{"formula": "tetragonal Fe6AlGe", "sg": "P4/mmm, No. 123", "xc": "PBEsol", "current-weighted electron mean free path at 300 K [nm]": 23, "conductivity spin polarization (σ_maj − σ_min)/(σ_maj + σ_min) [%]": 40}